Simulation summary

compound, space group, functional, result
CsHgBr3 (cesium mercury bromide), Pm-3m, GGA-PBEsol, unit cell volume 169.2 Å³; number of atoms in the cell 5
Ag2PdO2 (silver palladium oxide), Immm, HSE06, unit cell volume 139.8 Å³; number of atoms in the cell 10; volume per atom 13.98 Å³
MoRuCu, I4mm, MACE-MPA-0 (machine-learned potential), unit cell volume 82.64 Å³; number of formula units Z 2
HfZr3O8 (hafnium zirconium oxide), P2/m, GGA-PBEsol, unit cell volume 151.8 Å³; number of formula units Z 1; volume per atom 12.65 Å³
CsLiZnS2 (cesium lithium zinc sulfide), I-4m2, r²SCAN, unit cell volume (10 atoms) 231.6 Å³
NaAgHgSiSeTe3, P1, GGA-PBEsol, unit cell volume (Z = 1) 233.9 Å³
Cd3MgS2Se2, P3m1, PET-OMat-S (machine-learned potential), unit cell volume 218.1 Å³; number of formula units Z 1; volume per atom 27.26 Å³
lithium tellurate, P2, r²SCAN, unit cell volume 151.8 Å³; number of formula units Z 2; volume per atom 10.84 Å³
Pb2ScO3F, P4/nmm, HSE06, unit cell volume (Z = 2) 219.2 Å³
Mg-Sc-Zr compound MgSc4Zr, P4/mmm, rMS-RPBEl, unit cell volume 148.2 Å³; number of atoms in the cell 6
YGaAl2N4 (yttrium gallium aluminum nitride), P3m1, GGA-PBEsol, unit cell volume (Z = 1) 98.81 Å³
lithium niobate, P6_3, GGA-PBE, unit cell volume (Z = 2) 102.8 Å³; volume per atom 10.28 Å³
germania, Cc, MACE-MPA-0 (machine-learned potential), unit cell volume (24 atoms) 412.6 Å³
InRhCo2C (indium rhodium cobalt carbide), P4/mmm, GGA-PBEsol, unit cell volume (5 atoms) 58.62 Å³
delta-aluminium oxyhydroxide, Pmn2_1, r2SCAN+D4, unit cell volume (Z = 2) 55.92 Å³
Ir-Co-Ga compound Ir2CoGa, Fm-3m, r²SCAN, unit cell volume (16 atoms) 213.3 Å³